Calculated properties

monoclinic RhAc2CaO6 (space group P2_1/c) by r2SCAN meta-GGA → electron density of states mass 3.5 m_e, effective density of conduction states at 300 K 1.7e+20 per cm³, distance to the next conduction band of its spin 0.00 eV, distance to the conduction bottom of the other spin 2.30 eV, hole mass 5.6 m_e, hole density of states mass 6.6 m_e
orthorhombic LiSi2N3 (space group Cmc2_1), Si on the N site (Si_N), site 4a: 0 0.23 0.57 by r²SCAN with HSE06 band edges (remark: further charges may be stable) → emission width at 300 K (hole capture at charge -1) 0.57 eV
spinel zinc gallium oxide (space group Fd-3m), uniaxially strained by -1% along [111] by r²SCAN+D3(BJ)-ATM → volume 10.2 Å³/atom
monoclinic La4Sb2PTe (space group P2/m) by r²SCAN+rVV10 → plasma frequency 3.13 eV, rms Fermi velocity 6.62 ×10⁵ m/s, resistivity times mean free path 33.3 ×10⁻¹⁶ Ω m², lowest plasma frequency 3.03 eV, highest plasma frequency 3.19 eV, resistivity times mean free path along best axis 32.0 ×10⁻¹⁶ Ω m²